{"compound": "La3PS6", "space_group": "Cmc21", "method": "r2SCAN+rVV10", "bulk elastic modulus [GPa]": 48}